First-principles data

compound & space group & system & theory & remark & surface ionization energy [eV] \\
\hline
BiAlF6 & R-3 & (01-12) surface, ending in F over 2 F, from the bulk band edges & HSE & - & 9.6 \\
magnesium metaphosphate (110) surface & C2/c & - & r²SCAN & - & 7.8 \\
ScSnTaO6 & P42nm & (100) surface, ending in 3 O over ScSnTa, from the bulk band edges & r²SCAN & - & 8.1 \\
SRO (001) surface & C2/m & top layer Sr, then O, from the bulk band edges & HSE & - & 5.9 \\
C10H13O11Pr (111) surface & P-1 & top layer H, then H2O, from the bulk band edges & r2SCAN+rVV10 & 4f levels left out & 6.6 \\
Sr5As2OS (101) surface & P4/mmm & top layer a half layer of Sr2O, then Sr, from the bulk band edges & HSE & - & 2.5 \\
YScN2 (010) surface & C2/m & 9.9 Å thick & r²SCAN & - & 3.2 \\
ordered Cd0.75Zn0.25S (11-20) surface & R3m & 10.1 Å thick & r²SCAN & - & 6.2 \\
yttrium(III) nitrate (101) surface & P2_1/c & top layer a half layer of O, then a half layer of N2O4, YO, a half layer of O and NO, from the bulk band edges & HSE & - & 9.4 \\
CdSn4Se5 (110) surface & I4/mmm & 11.8 Å thick & SCAN+rVV10 & - & 4.3 \\
KBe2B3O7 (11-2) surface & C2/c & top layer KBeO, then Be, from the bulk band edges & r²SCAN & - & 6.8 \\
Sm2Ta2O7Cl2 (001) surface & C2/m & top layer a half layer of O, then Cl, from the bulk band edges & HSE & 4f levels left out & 9.5 \\